First-principles data

C14H13AgN2O10 (space group P-1) by r2SCAN+rVV10 → N 2p electron count per atom (filled states) 3.4, occupied N 2p band center relative to the valence band maximum -4.79 eV, H 1s electron count per atom (filled states) 0.5, occupied H 1s band center relative to the valence band maximum -6.98 eV
Ti4Ni2O (space group Fd-3m) by DFT-PBEsol → electronic DOS in a window of about ±0.4 eV centered on the Fermi energy 1.094 states/eV per atom, degree of spin polarisation around E_F 1.64 %, largest atomic spin magnetic moment 0.052 μ_B
lanthanum tin germanide La5Sn2Ge2 (space group Cmce) by DFT-r2SCAN → calculated electronic band gap 0.00 eV
interface of Al0.5625In0.4375As with In0.5625Ga0.4375As0.9375Sb0.0625 on InP(001) by HSE06 with spin–orbit coupling → CBM of the second layer relative to the first layer -0.634 eV, VBM of the first layer relative to the second layer -0.378 eV, calculated band gap of the first layer 1.528 eV, calculated band gap of the second layer 0.516 eV
cubic potassium hexafluoromanganate by r2SCAN+U → B/G ratio 2.05, longitudinal speed of sound 3.57 km/s, v_t 1.94 km/s, v_m 2.16 km/s, T_D 262 K, minimum lattice thermal conductivity 0.68 W m⁻¹ K⁻¹
erbium copper selenide Er2CuSe (space group Cmcm) by DFT-r2SCAN → line resistivity at 8 nm linewidth and 300 K (square cross-section, r2SCAN with any spin-orbit coupling correction) 44.4 micro-ohm cm, Drude momentum relaxation time of electrons at room temperature in r2SCAN, with any spin-orbit coupling correction included 10.3 fs, r2SCAN Ziman electron-phonon resistivity at 77 K, SOC-corrected where applicable 9.85 micro-ohm cm, Drude plasma frequency calculated with r2SCAN 3.14 eV, d ln ρ_e-ph/dT at room temperature (r2SCAN, SOC-corrected where applicable) 0.345 % per K, r2SCAN electrical resistivity anisotropy ratio (max/min, including any SOC correction) 3.90
RbHI2 (space group I4/mcm) by DFT-r2SCAN → static relative permittivity 8.6
intermetallic HfTiMn (space group Amm2) by DFT-r2SCAN → (ρλ)_max (worst transport axis) 35.6 ×10⁻¹⁶ Ω m², transport spin polarisation 9 %
Pt2Te3 (space group R-3m), (0001) surface by r2SCAN+D4 → workfunction 4.62 eV
ordered Mg0.25Zn0.75Se (space group I-42m), conduction electrons by r2SCAN with spin–orbit coupling → S at carrier concentration 1e+18 cm⁻³ and T = 300 K -255 uV/K, S at carrier concentration 1e+19 cm⁻³ and T = 300 K -94 uV/K, S at carrier concentration 1e+20 cm⁻³ and T = 300 K -25 uV/K
barium iron niobium oxide Ba3FeNb2O9 (space group P-3m1) by r2SCAN+U → density ρ 6.37 g/cm³, signed distance to the hull of all other phases (positive above) -25 meV atom⁻¹
Ti2TaPt3 (space group Imma) by DFT-r2SCAN → EFG asymmetry (Ta) 0.80